First-principles data

Task: estimate the HSE06 hybrid DFT result for an In-on-S antisite in CaIn2S4 [Cccm] (8l site at (0.21, 0.93, 0)) (remark: further charges may be stable).
Answer: transition level ε(-/3-) measured from the VBM 3.00 eV and transition level ε(-/3-) measured down from the CBM 0.11 eV

Task: estimate the HSE06 hybrid DFT result for the Hf–F complex (Hf_Ge–F_O) in α-quartz GeO2 (remark: F_O–Hf_Ge(-1) has rearranged away from the named sites).
Answer: transition level ε(+/-) measured from the VBM 4.26 eV and transition level ε(+/-) measured down from the CBM 1.20 eV

Task: estimate the r²SCAN with HSE06 band edges result for a B-on-Si substitution in Ba3CaSi2 [Ibam] (remark: further charges may be stable).
Answer: transition level ε(2+/0) measured from the VBM 0.01 eV and transition level ε(2+/0) measured down from the CBM 0.34 eV

Task: estimate the HSE06 hybrid DFT result for a Lu-on-Rb antisite in LuO2Rb [R-3m] (remark: further charges may be stable).
Answer: transition level ε(2+/+) measured from the VBM 4.37 eV, transition level ε(2+/+) measured down from the CBM 0.65 eV, transition level ε(+/0) measured from the VBM 4.75 eV and donor ionization energy (+/0) 0.27 eV

Task: estimate the r²SCAN with HSE06 band edges result for an O monovacancy in B6Ca2O11 [P21/c] (on the 4e position, fractional coordinates 0.07, 0.2, 0.15) (remark: further charges may be stable).
Answer: transition level ε(2+/0) measured from the VBM 3.75 eV and transition level ε(2+/0) measured down from the CBM 3.77 eV

Task: estimate the DD-RSH-CAM result for P vacancy in CuPt-ordered In2AsP [R3m].
Answer: transition level ε(+/0) measured from the VBM 0.71 eV, donor ionization energy (+/0) 0.16 eV, acceptor ionization energy (0/-) 0.76 eV and transition level ε(0/-) measured down from the CBM 0.11 eV

Task: estimate the DD-RSH-CAM result for Se on Cd's site in wurtzite CdSe [P63mc] (remark: further charges may be stable).
Answer: transition level ε(2+/+) measured from the VBM 0.45 eV, transition level ε(2+/+) measured down from the CBM 1.65 eV, transition level ε(+/0) measured from the VBM 0.72 eV, donor ionization energy (+/0) 1.38 eV, transition level ε(0/2-) measured from the VBM 2.06 eV and transition level ε(0/2-) measured down from the CBM 0.05 eV

Task: estimate the HSE06 hybrid DFT result for a H interstitial defect in B6Ge2O16Sr3 [P-1].
Answer: transition level ε(+/-) measured from the VBM 3.90 eV and transition level ε(+/-) measured down from the CBM 2.71 eV

Q: What does HSE06 hybrid DFT give for Cd on Ga's site next to interstitial Li in wurtzite GaN [P63mc]?
A: The transition level ε(+/0) measured from the VBM is 0.01 eV and the donor ionization energy (+/0) is 3.18 eV.

Task: estimate the r²SCAN+rVV10 with HSE06 band edges result for a S-on-O substitution in α-O5V2 [Pmmn] (on the 4e position, fractional coordinates 0.25, 0.1, 0.49) (remark: further charges may be stable).
Answer: transition level ε(4+/2+) measured from the VBM 2.17 eV, transition level ε(2+/0) measured from the VBM 2.33 eV and transition level ε(2+/0) measured down from the CBM 0.93 eV

Q: What does HSE06 hybrid DFT give for a Mn-on-Sc substitution in S4Sc2Sr [Pnma] (Wyckoff site 4c, atomic coordinates 0.08, 0.25, 0.9)?
A: The transition level ε(+/0) measured from the VBM is 0.40 eV, the donor ionization energy (+/0) is 1.93 eV, the acceptor ionization energy (0/-) is 0.73 eV and the transition level ε(0/-) measured down from the CBM is 1.60 eV.

Q: What does DD-RSH-CAM give for an Ag monovacancy in AgLaOS [P4/nmm] (remark: The perfect crystal gains by a distortion that a defect or a carrier set off in another calculation, so it is probably unstable at 0 K, and these numbers are for the undistorted form)?
A: The acceptor ionization energy (0/-) is 0.02 eV and the transition level ε(0/-) measured down from the CBM is 2.79 eV.

Q: What does HSE06 hybrid DFT give for an Ag-on-Ca antisite in Ag2CaO4 [I41/a]?
A: The transition level ε(2+/+) measured from the VBM is 0.16 eV, the transition level ε(2+/+) measured down from the CBM is 2.32 eV, the transition level ε(+/0) measured from the VBM is 0.76 eV, the donor ionization energy (+/0) is 1.72 eV, the acceptor ionization energy (0/-) is 1.88 eV and the transition level ε(0/-) measured down from the CBM is 0.60 eV.

Q: What does HSE06 hybrid DFT give for a N-on-Te substitution in wurtzite MgTe (remark: further charges may be stable)?
A: The transition level ε(3+/0) measured from the VBM is 0.26 eV, the transition level ε(3+/0) measured down from the CBM is 3.11 eV, the acceptor ionization energy (0/-) is 0.35 eV and the transition level ε(0/-) measured down from the CBM is 3.02 eV.

Task: estimate the PBE0 result for the vacancy–Ti complex (V_Mg–Ti_Mg) in rock-salt MgO.
Answer: transition level ε(2+/+) measured from the VBM 0.43 eV, transition level ε(+/0) measured from the VBM 0.80 eV, acceptor ionization energy (0/-) 4.35 eV and transition level ε(-/2-) measured from the VBM 6.23 eV

Q: What does HSE06 hybrid DFT give for a C interstitial defect in 2H-MoS2 [P63/mmc]?
A: The acceptor ionization energy (0/-) is 0.81 eV, the transition level ε(0/-) measured down from the CBM is 0.64 eV, the transition level ε(-/2-) measured from the VBM is 1.23 eV and the transition level ε(-/2-) measured down from the CBM is 0.22 eV.

Q: What does r²SCAN with HSE06 band edges give for a F-on-O substitution in GeMg6O8 [Fm-3m] (on the 24e position, fractional coordinates 0.23, 0, 0)?
A: The transition level ε(+/-) measured from the VBM is 5.23 eV and the transition level ε(+/-) measured down from the CBM is 0.95 eV.

Task: estimate the PBE0 result for the Si–Al complex (Si_Hf–Al_Hf) in HfO4Zr [Pc] (modeled as an ordered alloy) (remark: some electrons of Al_Hf–Si_Hf(-3) may be the host's own).
Answer: transition level ε(-/3-) measured from the VBM 5.47 eV

Q: What does DD-RSH-CAM give for a Cr monovacancy in Cr2GaO8Rb [C2/m]?
A: The transition level ε(2+/+) measured from the VBM is 1.44 eV, the transition level ε(2+/+) measured down from the CBM is 4.42 eV, the transition level ε(+/0) measured from the VBM is 4.34 eV, the donor ionization energy (+/0) is 1.52 eV, the acceptor ionization energy (0/-) is 4.40 eV and the transition level ε(0/-) measured down from the CBM is 1.45 eV.

Q: What does r²SCAN+rVV10 with HSE06 band edges give for a H interstitial defect in Bi2MgSe4 [R-3m]?
A: The transition level ε(+/-) measured from the VBM is 0.88 eV and the transition level ε(+/-) measured down from the CBM is 0.32 eV.

Q: What does r²SCAN with HSE06 band edges give for a Mg-on-Al substitution in AlLa3S7Zn [P63]?
A: The transition level ε(+/0) measured from the VBM is 0.46 eV, the donor ionization energy (+/0) is 2.85 eV, the acceptor ionization energy (0/-) is 0.49 eV and the transition level ε(0/-) measured down from the CBM is 2.82 eV.

Q: What does HSE06 hybrid DFT give for Si on Al's site in Ag2Al2Te3Se [C2] (remark: further charges may be stable)?
A: The transition level ε(+/-) measured from the VBM is 1.58 eV and the transition level ε(+/-) measured down from the CBM is 0.49 eV.

Task: estimate the DD-RSH-CAM result for a S monovacancy in Cd4S3Se [Pmn21] (Wyckoff site 4b, x = 0.25, y = 0.33, z = 0.11) (remark: further charges may be stable).
Answer: transition level ε(2+/0) measured from the VBM 1.58 eV and transition level ε(2+/0) measured down from the CBM 1.03 eV

Task: estimate the HSE06 hybrid DFT result for a W-on-Sn antisite in Cu6S8SnW [F-43m] (remark: further charges may be stable).
Answer: transition level ε(2+/+) measured from the VBM 0.26 eV, transition level ε(2+/+) measured down from the CBM 1.35 eV, transition level ε(+/0) measured from the VBM 0.78 eV and donor ionization energy (+/0) 0.83 eV